First-principles data

## r-BN (R3m, #160)
r²SCAN+D4 results
lowest optical phonon frequency: 770 1/cm
frequency of the highest optical mode at the Γ point (LO–TO splitting included): 1624 1/cm
total width of the hyperbolic bands: 310 1/cm

## CuIr2W (P4/mmm, #123)
DFT (PBEsol) results
incompressibility: 291 GPa

## KNa(N3)2 (Cmme)
r²SCAN, of the electrons alone, at long wavelengths results
refr. index: 1.607
birefringence: 0.255

## Al3Li2O4N (Cmc2_1, #36)
r2SCAN meta-GGA results
calculated density: 2.86 g/cm3
decomposition energy (negative if stable): 23 meV per atom
cohesive energy (E_coh): 5.69 eV per atom

## TaH (Cccm, #66), element: H
PET-OMat, harmonic (on a structure that the potential relaxed and DFT didn't) results
frequency of the softest zone-centre optic mode with a machine-learning interatomic potential (negative when imaginary): 108 1/cm
ML-potential frequency of the top Gamma-point phonon excluding the LO shift: 1437 1/cm
phonon ω_min over cell-doubling q (ML potential, < 0 if imaginary): 64 1/cm
frequency of the most unstable phonon mode with a machine-learned interatomic potential (negative, or 0 if all modes are stable): 0 1/cm
upper limit of the phonon spectrum predicted by an ML potential: 1473 1/cm
first moment of the normalised phonon DOS from a machine-learned potential: 718 1/cm

## Ti2NbC3 (P-3m1, #164)
WC results
cell volume per atom: 10.3 Å3/atom

## MnCrP2S6 (C2, #5), +1.5% biaxial strain in the (001) plane
vdW-DF results
magnetic moment: 0.82 μB per atom

## GaIn3Te4 (Cm, #8)
PET-OMAD-S+D3(BJ) (machine-learned potential) results
incompressibility: 31 GPa

## Al2CuLi (P4/mmm, #123)
r2SCAN meta-GGA results
calculated density: 3.77 g/cm3
decomposition energy (negative if stable): 101 meV per atom
cohesive energy (E_coh): 3.31 eV per atom
density of states at the Fermi level: 0.24 per eV per atom

## BiTeI (Pnma, #62)
HSE06 hybrid DFT results
theoretical direct gap Eg^dir: 1.78 eV
observed: BiTeI (P-3m1): band gap = 0.38 eV

## SnGa3Mg5 (Amm2, #38)
r2SCAN meta-GGA results
mean absorption cross section per unit volume of a small sphere in water at wavelengths from 700 to 1350 nm: 2.8 μm² per μm³
mean absorption cross section per unit volume of a small sphere in water at wavelengths from 400 to 700 nm: 8.6 μm² per μm³

## V3N (P6_322, #182)
MACE-MPA-0 (machine-learned potential) results
heat of formation: -0.68 eV per atom